Computed values

[r²SCAN] YNi2Te3 in P2_1/m: plasma energy = 2.81 eV, Fermi-surface rms average of v_F = 3.11 ×10⁵ m/s, interconnect figure of merit ρλ = 20.9 ×10⁻¹⁶ Ω m², minimum plasma energy ħω_p = 1.72 eV, maximum Drude plasma frequency = 3.89 eV, figure of merit ρλ along the optimal transport axis = 11.8 ×10⁻¹⁶ Ω m²
[r²SCAN] ScRuAs in P-62m: electric field gradient (EFG) V_zz at scandium nuclei = -1.48 ×10²¹ V/m², electric field gradient asymmetry η at the scandium nucleus = 0.69, magnitude of the Sc quadrupole coupling constant = 7.88 MHz, highest ν_NQR(Sc) = 1.60 MHz, electric field gradient (EFG) V_zz at ruthenium nuclei = -1.47 ×10²¹ V/m², electric field gradient asymmetry η at the ruthenium nucleus = 0.71